Calculations on Sb2SiO5 (space group Cmc21) with r2SCAN meta-GGA (remark: doubtful: it relaxed to a cell whose proportions differ from the given one's by over 8%) yield a mean electronic relative permittivity of 4.271 and a long-wavelength refractive index (mean over directions) of 2.067.